tetragonal scheelite bismuth orthovanadate by GW (G0W0 from r2SCAN) => theoretical Eg (direct) 3.474 eV
Zr2Co3 (Immm) by DFT (r2SCAN) => DOS at EF 0.90 per eV per atom
ScInTe3 (Cmc21) by r2SCAN+SOC (remark: The undoped crystal's own electrons and holes change the coefficient by 10 μV/K or more up to 10¹⁸ per cm³ at 600 K and up to 10¹⁹ at 900 K, and the second set's often at heavier doping and lower temperature too. Those values hang on the gap, and on giving electrons and holes the same relaxation time. r2SCAN usually makes a gap too narrow. HSE06 gives these bands a gap of 0.86 eV) => intrinsic c-axis thermopower at 300 K -586 μV K⁻¹, intrinsic c-axis thermopower at 600 K -323 μV K⁻¹, intrinsic c-axis thermopower at 900 K -205 μV K⁻¹
Ca3Cu6Al2 (Im-3m) by DFT (r2SCAN) => unscreened Drude plasma energy 4.23 eV, lowest bulk plasmon energy 12.28 eV, quasi-static Q_LSPR (−ε1/ε2) at 633 nm 1.0, solar absorptance of an opaque sample 33 %, luminous transmittance T_lum for a 10 nm thin film 40 %, mean imaginary part of the interband dielectric function from 800 to 2500 nm 32
FeCm4OS6 (P63mc) by DFT (r2SCAN) => zz component of the Fe electric-field-gradient tensor in its principal axis system 14.8 ×10²¹ V/m², quadrupole asymmetry parameter for iron 0.01, zz component of the O electric-field-gradient tensor in its principal axis system 0.78 ×10²¹ V/m², quadrupole asymmetry parameter for oxygen 0.07, magnitude of CQ(O) 0.485 MHz, highest-frequency O NQR line 0.145 MHz
Ba5Ga2 (Ibam) by r2SCAN+rVV10 => G 10 GPa, tensile modulus 26 GPa
half-Heusler ScRhTe by derived from AMSET without the carriers' screening of phonons (r2SCAN's bands fitted to HSE06's, with spin-orbit coupling), and from the phonons' Boltzmann equation (r2SCAN) => figure of merit zT at 600 K and optimal hole doping, with κl scaled from its 300 K value 0.214
Sr3Al2Ge2 (Immm), biaxially strained by -0.75% in the (100) plane by DFT (r2SCAN) => first-shell Sr bond distance (max.) 3.609 Å, out-of-plane strain normal to (100) 0.250 %
Ni2Au (Fd-3m) by DFT (r2SCAN) => Re(ε) at 633 nm -8.6, imaginary part of the relative permittivity at 633 nm 18
half-Heusler DyNiBi, tin dopant on a bismuth site (SnBi), optimal growth conditions for forming the defect by r2SCAN with HSE06 band edges (remark: Its formation energy is below zero at every Fermi level, so either the crystal takes up this defect in bulk, or a competing phase that would limit it isn't listed) => ΔEf(q = 0) with the Fermi energy at the VBM -0.12 eV, ΔEf(q = -1) with the Fermi energy at the VBM -0.11 eV
Bi3Sb (R3m) by r2SCAN+rVV10 => Re(ε) at 633 nm -19, imaginary part of the relative permittivity at 633 nm 51
InAlSeS2 (Cmc21) by r2SCAN+rVV10 => bulk modulus B 38 GPa
LaAg3 (P63/mmc) by DFT (r2SCAN) => La 5d partial density of states at the Fermi level per eV per La atom 1.09, La 4f partial density of states at the Fermi level per eV per La atom 0.11, Ag 4d partial density of states at the Fermi level per eV per Ag atom 0.047
K8Pd3H8 (C2/m) by DFT (r2SCAN) => Pd–H nearest-neighbor distance 1.68 Å, K–H nearest-neighbor distance 2.73 Å
InAl3N3Sb (P3m1) by r2SCAN+rVV10 => DOS near EF (about ±0.2 eV) 0.118 states/eV per atom
strontium disulfide (C2/c) by r2SCAN+rVV10 => elastic modulus c11 93.1 GPa, elastic modulus c12 31.6 GPa, elastic modulus c13 27.1 GPa, elastic modulus c22 66.4 GPa, elastic modulus c23 37.4 GPa, elastic modulus c33 70.2 GPa
SrCuGaF6 (C2) by DFT (r2SCAN) => Ga–F nearest-neighbor distance 1.88 Å, Cu–F nearest-neighbor distance 2.00 Å, Sr–F nearest-neighbor distance 2.43 Å
MgV4O8F4 (P1) by r2SCAN+U => mean-field ordering temperature 12 K, Weiss temperature 9.0 K, spin wave (SW) bandwidth WSW 11 meV, maximum magnon velocity 1.1 km s⁻¹
C5H4O2N4 (P-1) by r2SCAN+rVV10 => bulk-to-shear modulus ratio 1.87, longitudinal sound velocity vL 4.45 km s⁻¹, shear-wave speed cs 2.49 km s⁻¹, average elastic wave velocity vm 2.77 km s⁻¹, characteristic Debye temperature Θ 394 K, theoretical minimum κL 1.2 W/mK
AgZn3 (Cmcm) by DFT (r2SCAN) => elastic modulus c11 154 GPa, elastic modulus c12 66.2 GPa, elastic modulus c13 75.0 GPa, elastic modulus c22 138 GPa, elastic modulus c23 77.4 GPa, elastic modulus c33 183 GPa
Sr2Zn(BO3)2 (C2/m) by r2SCAN+SOC => valence-band spin-splitting energy 0.00 meV, spin-splitting parameter α of the valence band 0.00 eV Å, spin splitting of the conduction band 0.00 meV, CB spin-splitting coefficient α 0.00 eV Å
PtPdNi2 (11-20) (R-3m), 4.0 Å thick layer by DFT (PBEsol) => work function φ 4.91 eV
HfNi2Te3 (001) (C2/m), 14.2 Å thick layer by DFT (r2SCAN) => ⟨dNN⟩ 2.513 Å, slab thickness between the outermost nuclei 12.49 Å, minimum interatomic distance 2.437 Å
Ba2PdF6 (Cmce) by r2SCAN shifted to the HSE06 gap => index of refraction along a at a wavelength of 589 nm 1.59, real part of the refractive index for E ∥ b at 589 nm 1.56, n (E ∥ c, λ = 589 nm) 1.56
MgNi3Zn4 (P4/mmm) by DFT (r2SCAN) => bulk modulus B 125 GPa
Cd4S2SeTe (P3m1) by DFT (PBEsol) => bulk modulus B 52 GPa
RbLiZrF6 (P312) by G0W0+BSE => lowest direct exciton binding energy 3.890 eV, energy of the lowest optically active exciton 7.901 eV, n_BSE(589 nm) 1.445
Cu4PdAl5O10 (R-3m), u: 5.2, double counting: fixed, bands: pbesol, kelvin: 600 by PBEsol+DMFT at 600 K with U = 5.2 eV and a fixed double counting => proportion of states on the magnetic ions at the poorer edge of the DMFT band gap, defined as 0 if the gap is absent or set by a broad band 0.00 %
CaRhZnSi2 (I-4m2) by DFT (r2SCAN) => zz component of the Ca electric-field-gradient tensor in its principal axis system 0.01 ×10²¹ V/m², zz component of the Rh electric-field-gradient tensor in its principal axis system -2.36 ×10²¹ V/m², quadrupole asymmetry parameter for rhodium 0.00, zz component of the Zn electric-field-gradient tensor in its principal axis system 0.34 ×10²¹ V/m², quadrupole asymmetry parameter for zinc 0.00, magnitude of CQ(Zn) 0.995 MHz
BaAu12Al6 (R-3m) by DFT (r2SCAN) => unscreened plasma frequency 5.13 eV, RMS Fermi velocity 8.51 ×10⁵ m/s, electrical resistivity times electron MFP 16.7 ×10⁻¹⁶ Ω m², minimum plasma frequency 4.74 eV, ωp,max 5.83 eV, ρλ product along the best axis 13.2 ×10⁻¹⁶ Ω m²
La2SbO5 (Pnma) by r2SCAN+rVV10 => magnetization M 0.00 μB per atom
Ca3Co3(AsO4)4 (P21/c) by hybrid DFT (HSE06) => theoretical minimum direct energy gap 4.21 eV